Simulation summary

r2SCAN run on orthorhombic InScSn in Cmcm finished: L* = 81, a* = 1, color parameter b* = 1, CIELAB chroma = 2
r2SCAN run on monoclinic AsCaCsO₄ in P2₁/m finished: magnitude of CQ(Ca) = 1.61 MHz, position of the highest-frequency peak in the calcium NQR spectrum = 0.331 MHz, electric field gradient (EFG) Vzz at arsenic nuclei = 3.10 ×10²¹ V/m², asymmetry parameter of the electric field gradient at As = 0.69, magnitude of CQ(As) = 23.3 MHz, position of the highest-frequency peak in the arsenic NQR spectrum = 12.6 MHz
r2SCAN+U run on YMnO3 in P63cm, at 300 K finished: cubic anharmonic force as a percentage of the harmonic force at classical thermal displacements = 15, % of heat-carrying phonon scattering from 4ph processes = 4, coherence contribution to lattice thermal conductivity in percent = 7
r2SCAN+D3(BJ)-ATM run on tetragonal MgN₄SiY₂ in I4̄2m finished: hole effective mass (harmonic mean over directions) = 1.531 m0
r2SCAN run on SrLaPd2P2 in P63/mmc finished: avg. Im ε_inter for λ from 800 to 2500 nm = 11
r2SCAN run on Sr5SnSi2 in I4/mcm finished: electronic density of states at the Fermi level N(EF) = 0.15 per eV per atom
r2SCAN run on Ti3Co2Sn3 in P-62m finished: Sn 5p orbital occupancy per atom = 3.0, EF-referenced center of mass of the occupied Sn 5p partial DOS = -3.74 eV
r2SCAN with HSE06 band edges run on a-Al₂O₃ with a BiNi metal gate (remark: a learned potential made the glass; doubtful) finished: p-SBH = 4.013 eV
PET-OMat-S (machine-learned potential) run on Sc5InGaN7 in R3m finished: atomic volume = 11.5 Å³/atom
r2SCAN+rVV10 run on BaAs in P-62m finished: basal-plane hole effective mass = 2.1 m0, hole effective mass along the c axis = 0.72 m0
r2SCAN run on vuagnatite (AlCaHO₅Si) finished: square of the largest thickness-shear coupling factor k = 0.3 %, highest e31,f under substrate clamping = 0.23 C m⁻², largest piezoelectric energy harvesting (PEH) figure of merit = 0.64 GPa
r2SCAN+rVV10 run on orthorhombic AuNpRbS₃ in Cmcm finished: energy separation between the spin-up and spin-down valence band maxima = 0.28 eV, energy separation between the spin-up and spin-down conduction band minima = 0.76 eV